At the r²SCAN level, PuCd₃Na₄O₈ [No. 166] shows an effective density of valence states at 300 K of 1e+21 per cm³, a distance to the next valence band of its spin of 0.54 eV and a distance to the valence top of the other spin of 0.46 eV.
According to r2SCAN+U, Co₆OF₁₁ [No. 1] has an effective density of valence states at 300 K of 1.3e+21 per cm³, a distance to the next valence band of its spin of 0.04 eV and a distance to the valence top of the other spin of 0.08 eV.